Q: What does DFT (r2SCAN) give for LaRhGa3 in I4mm?
A: The bulk modulus is 92 GPa.

Task: estimate the r²SCAN+U result for Ni2B6O11 in P3121.
Answer: bulk modulus 221 GPa

Task: estimate the DFT-PBEsol result for MgCdSe2 in P3m1.
Answer: bulk modulus 50 GPa

Q: What does DFT-PBEsol give for AlBN2 in P-4m2?
A: The bulk modulus is 268 GPa.

Task: estimate the DFT-PBE result for TaVAl6 in Cmmm.
Answer: bulk modulus 126 GPa

Task: estimate the r²SCAN+rVV10 result for Rb4Cu4Br8Cl3 in P4/mmm (no spin).
Answer: bulk modulus 35 GPa

Task: estimate the PET-OMAD-S (machine-learned potential) result for Li3AgBr4 in Pm-3m.
Answer: bulk modulus 36 GPa

Q: What does DFT (r2SCAN) give for NaCl-type lutetium monoselenide?
A: The bulk modulus is 93 GPa.

Task: estimate the r²SCAN+rVV10 result for BaNiC2 in Amm2.
Answer: bulk modulus 99 GPa

Q: What does DFT-PBEsol give for B1 magnesium sulphide (+3% uniaxial strain along [110])?
A: The bulk modulus is 73 GPa.
In experiments on unstrained MgS (Fm-3m), the bulk modulus is 78.9 GPa.

Task: estimate the PBE+D3(BJ) result for berndtite (tin(IV) sulfide) in P-3m1 (+1.6% biaxial strain in the (0001) plane).
Answer: bulk modulus 33 GPa
As measured, SnS2 (berndtite, P-3m1) has a bulk modulus of 29 GPa (single crystal, linear P-V fit to 5 GPa, static compression).

Q: What does DFT (r2SCAN) give for LaLuAl2O6 in Pmc21?
A: The bulk modulus is 203 GPa.

Task: estimate the DFT-PBEsol result for L12 VIr3.
Answer: bulk modulus 357 GPa

Q: What does DFT-PBE give for lithium metal in Im-3m?
A: The bulk modulus is 14 GPa.
When it is measured, the bulk modulus is 12 GPa (298 K).

Task: estimate the DFT (r2SCAN) result for AuNbS2 in P-6m2.
Answer: bulk modulus 115 GPa

Q: What does DFT-PBEsol give for rhombohedral Al4C3 in R-3m (at 15 GPa)?
A: The bulk modulus is 221 GPa.
Experiment gives Al4C3 (R-3m) at ambient pressure a bulk modulus of 233 GPa.

Task: estimate the DFT-PBEsol result for stannite Cu2CdSiTe4.
Answer: bulk modulus 56 GPa

Q: What does DFT (r2SCAN) give for Hf6SnSi2 in P-6 (no spin)?
A: The bulk modulus is 137 GPa.

Task: estimate the r²SCAN+rVV10 result for Rb2SnAs2 in Ibam.
Answer: bulk modulus 21 GPa

Task: estimate the DFT-PBEsol result for Pb2TeSe in P4/mmm.
Answer: bulk modulus 50 GPa

Task: estimate the MACE-MPA-0 (machine-learned potential) result for MnFe2Ni3 in Pmmm.
Answer: bulk modulus 159 GPa

Q: What does r²SCAN+rVV10 give for Tl2SiTeO6 in R3?
A: The bulk modulus is 44 GPa.

Q: What does DFT (r2SCAN) give for MgMn3Rh4Te4 in P-4m2?
A: The bulk modulus is 110 GPa.

Q: What does DFT (r2SCAN) give for Li6MgPb2 in P3m1?
A: The bulk modulus is 28 GPa.